According to DFT-r2SCAN, Ca₃Cu₄Al₂ (space group C2/m, No. 12) has a resistivity times mean free path along worst axis of 33.6 ×10⁻¹⁶ Ω m². At the DFT-r2SCAN level, La2Ni3IrGe4 (space group P-4m2) shows a resistivity times mean free path along worst axis of 40.9 ×10⁻¹⁶ Ω m² and a spin polarisation of current of 5 %. At the DFT-r2SCAN level, Mg₂Co₅InB₂ (space group P4/mbm, No. 127) shows a resistivity times mean free path along worst axis of 48.6 ×10⁻¹⁶ Ω m². At the DFT-r2SCAN level, Pd₄In₃Ga (space group R3, No. 146) shows a resistivity times mean free path along worst axis of 15.8 ×10⁻¹⁶ Ω m².